Calculated properties

Formula & Space group & System & Theory & Remark & Result \\
\hline
In$_2$O(PO$_4$) & No. 2 & (1$\bar{1}$1) surface plane & DFT (r2SCAN) & - & surface energy σ 0.8 J/m2 \\
MnIn(BF$_4$)F$_2$ & No. 5 & - & r2SCAN+U & - & average on-site plus induced spin moment μ$_s$ per Mn 5 μB \\
cerium niobium germanide (CeNbGe$_3$) & No. 194 & - & DFT (r2SCAN) & - & nearest-neighbour Ge–Ge distance 2.52 Å; nearest-neighbour Nb–Ge distance 2.65 Å; nearest-neighbour Ce–Ge distance 3.19 Å \\
IrAsTe & P213 & - & DFT (r2SCAN) & signs depend on the cell's orientation & Pockels tensor component r$_{41}$ (electronic part) 0.41 pm/V \\
ordered Hf$_{0.75}$Zr$_{0.25}$O$_2$ & No. 2 & neutral O vacancy defect (VO), under O-rich conditions, 2i site with fractional coordinates 0.05, 0.48, 0.62 & DFT (r2SCAN) & - & defect formation enthalpy ΔH$_f$ 6.7 eV \\
sodium gold zirconium telluride (NaAu$_3$ZrTe$_4$) & No. 111 & - & r2SCAN+SOC & - & average electron effective mass 0.44 m0 \\
Al3Sc(111) on LiYF4(112) (scheelite structure) & - & - & r2SCAN+rVV10 & - & interfacial separation 1.96 Å \\
intermetallic MnPtPd$_2$ & No. 123 & - & optB88-vdW & - & electronic DOS in a window of about ±0.2 eV centered on the Fermi energy 1.005 states/eV per atom; mean Fermi speed 3.336 10⁵ m/s; spin polarisation of the electronic states near the Fermi level 6.52 %; largest local magnetic moment (spin contribution) 3.686 μB \\
intermetallic CrWPt$_2$ & No. 12 & - & DFT (PBEsol) & - & lattice constant a 5.350 Å; lattice parameter b 7.919 Å; unit-cell edge length c 2.702 Å; mass per unit volume 18.16 g cm⁻³; mean nearest-neighbour (NN) spacing 2.675 Å; average distance from Cr to its 12 nearest neighbors 2.726 Å \\
intermetallic ScCu$_4$ZnAl$_2$ & No. 166 & - & DFT (r2SCAN) & - & resistivity–mean free path product along the worst axis 10.8 ×10⁻¹⁶ Ω m² \\
NiGeAs & No. 31 & - & DFT (r2SCAN) & - & free-carrier plasma energy without interband screening 3.91 eV; lowest unscreened intraband plasma energy over electric-field directions 2.43 eV; lowest-energy plasmon 19.34 eV; solar absorptance α$_s$ (opaque) 44 %; light transmittance τ$_v$ of a 10 nm layer 14 %; hyperbolic window width 0.38 eV \\
chalcopyrite NaPN$_2$ & No. 122 & electron transport & HSE06 + SOC & - & maximum PF/τ at 900 K with a Seebeck coefficient of at least 100 μV/K in magnitude 21 ×10¹⁰ W/(m K² s) \\